Calculated properties

Q: What does HSE06+SOC give for black As?
A: The S_undoped(300 K) is -156 uV/K, the S_undoped(600 K) is -115 uV/K and the S_undoped(900 K) is -98 uV/K.

Task: estimate the HSE06+SOC result for ZrBr (#166).
Answer: undoped thermopower at room temperature with ∇T along a 58 uV/K, undoped thermopower at 600 K with ∇T along a 17 uV/K, undoped thermopower at 900 K with ∇T along a 1 uV/K and intrinsic Scc(300 K) -262 uV/K

Task: estimate the r2SCAN+SOC result for AlB2-type MgB2 (P6/mmm) (remark: The undoped crystal's own electrons and holes change the coefficient by 10 μV/K or more up to 10²¹ per cm³ at 300 K, up to 10²¹ at 600 K and up to 10²¹ at 900 K, and the second set's often at heavier doping and lower temperature too. Those values hang on the overlap, and on giving electrons and holes the same relaxation time. r2SCAN can close a real gap. HSE06 gives these bands no gap).
Answer: undoped thermopower at room temperature with ∇T along a 3 uV/K, undoped thermopower at 600 K with ∇T along a 6 uV/K, undoped thermopower at 900 K with ∇T along a 9 uV/K, intrinsic Scc(300 K) 2 uV/K, intrinsic Scc(600 K) 3 uV/K and intrinsic Scc(900 K) 5 uV/K

Task: estimate the r2SCAN+SOC result for Hf3Pd4As4 (#6) (remark: The undoped crystal's own electrons and holes change the coefficient by 10 μV/K or more up to 10²⁰ per cm³ at 300 K, up to 10²⁰ at 600 K and up to 10²¹ at 900 K, and the second set's often at heavier doping and lower temperature too. Those values, of which some even have their sign reversed, hang on the overlap, and on giving electrons and holes the same relaxation time. r2SCAN can close a real gap. HSE06 gives these bands no gap).
Answer: S_undoped(300 K) -15 uV/K, S_undoped(600 K) 0 uV/K and S_undoped(900 K) 8 uV/K

Task: estimate the r2SCAN+SOC result for LiLaGe2 (#62) (remark: The undoped crystal's own electrons and holes change the coefficient by 10 μV/K or more up to 10²¹ per cm³ at 300 K, up to 10²¹ at 600 K and up to 10²¹ at 900 K, and the second set's often at heavier doping and lower temperature too. Those values, of which some even have their sign reversed, hang on the overlap, and on giving electrons and holes the same relaxation time. r2SCAN can close a real gap. HSE06 gives these bands no gap).
Answer: undoped thermopower at room temperature with ∇T along a -12 uV/K, undoped thermopower at 600 K with ∇T along a -19 uV/K, undoped thermopower at 900 K with ∇T along a -34 uV/K, intrinsic b-axis thermopower at room temperature 12 uV/K, intrinsic b-axis thermopower at 600 K 11 uV/K and intrinsic b-axis thermopower at 900 K 3 uV/K

Q: What does r2SCAN+SOC give for HgGeSe (#12) (remark: The undoped crystal's own electrons and holes change the coefficient by 10 μV/K or more up to 10²⁰ per cm³ at 300 K, up to 10²⁰ at 600 K and up to 10²⁰ at 900 K, and the second set's often at heavier doping and lower temperature too. Those values, of which some even have their sign reversed, hang on the overlap, and on giving electrons and holes the same relaxation time. r2SCAN can close a real gap. HSE06 gives these bands no gap)?
A: The intrinsic Seebeck coefficient along the direction of highest electrical conductivity at room temperature is -22 uV/K, the intrinsic Seebeck coefficient along the direction of highest electrical conductivity at 600 K is -39 uV/K, the intrinsic Seebeck coefficient along the direction of highest electrical conductivity at 900 K is -53 uV/K and the Seebeck coefficient α without doping (second most conductive axis, T = 300 K) is -1 uV/K.

Task: estimate the r2SCAN+SOC result for 6R-CaGe2 (R-3m) (remark: The undoped crystal's own electrons and holes change the coefficient by 10 μV/K or more up to 10²⁰ per cm³ at 300 K, up to 10²⁰ at 600 K and up to 10²⁰ at 900 K, and the second set's often at heavier doping and lower temperature too. Those values, of which some even have their sign reversed, hang on the overlap, and on giving electrons and holes the same relaxation time. r2SCAN can close a real gap. HSE06 gives these bands no gap).
Answer: undoped thermopower at room temperature with ∇T along a -60 uV/K, undoped thermopower at 600 K with ∇T along a -90 uV/K, undoped thermopower at 900 K with ∇T along a -105 uV/K and intrinsic Scc(300 K) -7 uV/K

Q: What does HSE06+SOC give for MgSc2HfN4 (#10)?
A: The S_undoped(600 K) is -300 uV/K and the S_undoped(900 K) is -220 uV/K.

Task: estimate the r2SCAN+SOC result for tetragonal CsAuI3 perovskite (I4/mmm) (remark: The undoped crystal's own electrons and holes change the coefficient by 10 μV/K or more up to 10¹⁹ per cm³ at 600 K and up to 10¹⁹ at 900 K, and the second set's often at heavier doping and lower temperature too. Those values, of which some even have their sign reversed, hang on the gap, and on giving electrons and holes the same relaxation time. r2SCAN usually makes a gap too narrow. HSE06 gives these bands a gap of 0.73 eV).
Answer: S_undoped(300 K) -49 uV/K, S_undoped(600 K) -57 uV/K and S_undoped(900 K) -68 uV/K

Task: estimate the HSE06 hybrid DFT result for SmCdGa (P-62m).
Answer: S_undoped(300 K) -14 uV/K, S_undoped(600 K) -23 uV/K and S_undoped(900 K) -24 uV/K

Task: estimate the r2SCAN+SOC result for kesterite Ag2ZnGeS4 (I-4).
Answer: undoped thermopower at 900 K with ∇T along a -594 uV/K and intrinsic Scc(900 K) -657 uV/K

Task: estimate the HSE06+SOC result for AsTeSe3 (#11).
Answer: intrinsic Seebeck coefficient along the direction of highest electrical conductivity at room temperature 5 uV/K, intrinsic Seebeck coefficient along the direction of highest electrical conductivity at 600 K 8 uV/K, intrinsic Seebeck coefficient along the direction of highest electrical conductivity at 900 K 9 uV/K, Seebeck coefficient α without doping (second most conductive axis, T = 300 K) -2 uV/K, Seebeck coefficient α without doping (second most conductive axis, T = 600 K) -3 uV/K and Seebeck coefficient α without doping (second most conductive axis, T = 900 K) -1 uV/K

Task: estimate the HSE06+SOC result for h-WO3 (#191).
Answer: undoped thermopower at 900 K with ∇T along a -705 uV/K and intrinsic Scc(900 K) -720 uV/K

Q: What does HSE06+SOC give for CdZnSi2As4 (#82)?
A: The S_undoped(900 K) is -407 uV/K.

Task: estimate the r2SCAN+SOC result for MgGaRhO4 (Imma) (remark: The undoped crystal's own electrons and holes change the coefficient by 10 μV/K or more up to 10¹⁸ per cm³ at 900 K, and the second set's often at heavier doping and lower temperature too. Those values hang on the gap, and on giving electrons and holes the same relaxation time. r2SCAN usually makes a gap too narrow. HSE06 gives these bands a gap of 2.60 eV).
Answer: S_undoped(600 K) -553 uV/K and S_undoped(900 K) -423 uV/K

Q: What does r2SCAN+SOC give for Ag3AsO4 (C2/c) (remark: The undoped crystal's own electrons and holes change the coefficient by 10 μV/K or more up to 10¹⁹ per cm³ at 600 K and up to 10²⁰ at 900 K, and the second set's often at heavier doping and lower temperature too. Those values, of which some even have their sign reversed, hang on the gap, and on giving electrons and holes the same relaxation time. r2SCAN usually makes a gap too narrow. HSE06 gives these bands a gap of 1.28 eV)?
A: The S_undoped(300 K) is -376 uV/K, the S_undoped(600 K) is -239 uV/K and the S_undoped(900 K) is -200 uV/K.